{"formula": "potassium lanthanum uranium sulfide (KLaUS4)", "sg": "Imma, orthorhombic", "xc": "r2SCAN+rVV10", "abs(m_spin) on U (SOC) [Bohr magnetons]": 1.80}
{"formula": "Tl2NpGeSe4", "sg": "P2/m, monoclinic", "xc": "r2SCAN+rVV10", "abs(m_spin) on Np (SOC) [Bohr magnetons]": 2.92}
{"formula": "potassium indium plutonium chloride (K2InPuCl6)", "sg": "P2_1/c, monoclinic", "xc": "r2SCAN+U", "abs(m_spin) on Pu (SOC) [Bohr magnetons]": 4.55, "total spin moment M_spin with spin–orbit coupling (SOC) [μB per formula unit]": 4.85}
{"formula": "thallium manganese tin telluride (Tl3MnSn2Te6)", "sg": "C2/m, monoclinic", "xc": "r2SCAN+rVV10", "abs(m_spin) on Mn (SOC) [Bohr magnetons]": 4.28, "total spin moment M_spin with spin–orbit coupling (SOC) [μB per formula unit]": 4.11}
{"formula": "Rb3Na2NpF9", "sg": "P-3m1", "xc": "r2SCAN+U", "abs(m_spin) on Np (SOC) [Bohr magnetons]": 2.45, "total spin moment M_spin with spin–orbit coupling (SOC) [μB per formula unit]": 2.87}
{"formula": "intermetallic Hf2Fe3Zn", "sg": "P6_3/mmc, hexagonal", "xc": "r²SCAN", "abs(m_spin) on Hf (SOC) [Bohr magnetons]": 0.21, "abs(m_spin) on Fe (SOC) [Bohr magnetons]": 2.37}
{"formula": "TlMg(SO4)2", "sg": "R-3, rhombohedral", "xc": "r²SCAN", "abs(m_spin) on Tl (SOC) [Bohr magnetons]": 0.21}
{"formula": "manganese americium selenide (MnAmSe3)", "sg": "Cmcm, orthorhombic", "xc": "r²SCAN", "abs(m_spin) on Mn (SOC) [Bohr magnetons]": 3.92, "abs(m_spin) on Am (SOC) [Bohr magnetons]": 5.92, "abs(m_spin) on Se (SOC) [Bohr magnetons]": 0.16, "total spin moment M_spin with spin–orbit coupling (SOC) [μB per formula unit]": 9.87}
{"formula": "bismuth iron palladium oxide (Bi2FePdO6)", "sg": "P2_1/c, monoclinic", "xc": "r2SCAN+U", "abs(m_spin) on Fe (SOC) [Bohr magnetons]": 3.86, "abs(m_spin) on Pd (SOC) [Bohr magnetons]": 0.51}
{"formula": "AcMnO2S", "sg": "Cmcm, orthorhombic", "xc": "r²SCAN", "abs(m_spin) on Mn (SOC) [Bohr magnetons]": 3.08}
{"formula": "lithium silver plutonium chloride (Li2AgPuCl8)", "sg": "P-1, triclinic", "xc": "r2SCAN+rVV10", "abs(m_spin) on Ag (SOC) [Bohr magnetons]": 0.35, "abs(m_spin) on Pu (SOC) [Bohr magnetons]": 3.66}
{"formula": "barium zirconium tungsten oxide (Ba2ZrWO6)", "sg": "I4/mmm, tetragonal", "xc": "r2SCAN+U", "abs(m_spin) on W (SOC) [Bohr magnetons]": 0.85}
{"formula": "sodium copper mercury fluoride (NaCuHg2F8)", "sg": "Cmmm, orthorhombic", "xc": "r²SCAN", "abs(m_spin) on Cu (SOC) [Bohr magnetons]": 1.16}
{"formula": "lithium manganese tin bromide (Li2MnSnBr6)", "sg": "R3, rhombohedral", "xc": "r2SCAN+U+rVV10", "abs(m_spin) on Mn (SOC) [Bohr magnetons]": 4.55}
{"formula": "MoNiPt4", "sg": "P2/c", "xc": "r²SCAN", "abs(m_spin) on Ni (SOC) [Bohr magnetons]": 0.98}
{"formula": "Ti2MnCoIr2Ga2", "sg": "P-4m2", "xc": "r²SCAN", "abs(m_spin) on Mn (SOC) [Bohr magnetons]": 3.58, "abs(m_spin) on Co (SOC) [Bohr magnetons]": 1.64, "total spin moment M_spin with spin–orbit coupling (SOC) [μB per formula unit]": 1.81}